Simulation summary

intermetallic YRh<sub>3</sub>Sn<sub>2</sub> in P6mm, V<sub>Sn</sub><sup>0</sup>, relative to the pure elements, supercell of 36 atoms; HSE06 (remark: doubtful: it includes the strain energy of another functional's geometry); energy of formation: 3.92 eV
LaNbO<sub>3</sub>(TeO<sub>3</sub>) in P-1, electron carriers; HSE06+SOC (remark: The electrons are so heavy that they may hop rather than move in bands, which the calculation assumes); Seebeck coefficient at 300 K and a carrier concentration of 1e+18 cm⁻³: -707 μV/K; Seebeck coefficient at 300 K and a carrier concentration of 1e+19 cm⁻³: -508 μV/K; Seebeck coefficient at 300 K and a carrier concentration of 1e+20 cm⁻³: -309 μV/K; Seebeck coefficient at 300 K and a carrier concentration of 1e+21 cm⁻³: -108 μV/K
cobalt iridium copper germanide (CoIrCuGe) in F-43m; r²SCAN; heat of formation: -0.05 eV per atom
cesium rubidium cadmium arsenide (CsRbCd<sub>2</sub>As<sub>2</sub>) in P4mm; r²SCAN; m<sub>e</sub>*: 0.23 m0
Sb<sub>3</sub>O<sub>7</sub> in Imma; r²SCAN; width of the hyperbolic region: 1.29 eV; absorptive part ε<sub>2</sub> of the interband dielectric function averaged from 800 to 2500 nm: 0.19
La2ZnScS5 in Cmc21; r²SCAN; partial DOS of La 5d states at E<sub>F</sub> per eV and La atom: 0.38; partial DOS of La 4f states at E<sub>F</sub> per eV and La atom: 0.14; partial DOS of Zn 3d states at E<sub>F</sub> per eV and Zn atom: 0.001; partial DOS of Sc 3d states at E<sub>F</sub> per eV and Sc atom: 0.53; partial DOS of S 3p states at E<sub>F</sub> per eV and S atom: 0.026
cubic Sc2O3 in Ia-3, N on O's site next to a vacancy of Sc; HSE06; binding energy of the complex ((N<sub>O</sub>–V<sub>Sc</sub>)<sup>4+</sup> from N<sub>O</sub><sup>4+</sup> + V<sub>Sc</sub><sup>0</sup>, positive means attraction): 5.01 eV; binding energy of the complex ((N<sub>O</sub>–V<sub>Sc</sub>)<sup>2+</sup> from N<sub>O</sub><sup>2+</sup> + V<sub>Sc</sub><sup>0</sup>, positive means attraction): 5.40 eV; binding energy of the complex ((N<sub>O</sub>–V<sub>Sc</sub>)<sup>+</sup> from N<sub>O</sub><sup>+</sup> + V<sub>Sc</sub><sup>0</sup>, positive means attraction): 4.96 eV; binding energy of the complex ((N<sub>O</sub>–V<sub>Sc</sub>)<sup>0</sup> from N<sub>O</sub><sup>0</sup> + V<sub>Sc</sub><sup>0</sup>, positive means attraction): 4.37 eV; binding energy of the complex ((N<sub>O</sub>–V<sub>Sc</sub>)<sup>3-</sup> from N<sub>O</sub><sup>0</sup> + V<sub>Sc</sub><sup>3-</sup>, positive means attraction): 0.17 eV; binding energy of the complex ((N<sub>O</sub>–V<sub>Sc</sub>)<sup>4-</sup> from N<sub>O</sub><sup>-</sup> + V<sub>Sc</sub><sup>3-</sup>, positive means attraction): -1.44 eV
Ga<sub>2</sub>GeTe in I-42d, (001) surface plane, terminated by a half-occupied layer of Ga, with GeTe beneath, from the bulk band edges; HSE06; surface ionization energy: 4.73 eV